- Zn5TeSe4 in I-4m2: DFT-r2SCAN largest linear electro-optic coefficient 3.07 pm/V, max. electro-optic FOM (n³r) 53.8 pm/V, maximum electro-optic figure of merit n³r/ε (ε along the field) 5.49 pm/V